Simulation summary

When monoclinic NiAsP (space group Cc) is calculated with r²SCAN, the modulus of rigidity is 64 GPa and the Young's modulus (Y) is 159 GPa.